DFT results

orthorhombic RbCdAuS2 (Pcca), negative charge carriers (e⁻) by HSE06+SOC => S (300 K, doping 1e+18 cm⁻³) -441 μV/K, S (300 K, doping 1e+19 cm⁻³) -247 μV/K, S (300 K, doping 1e+20 cm⁻³) -84 μV/K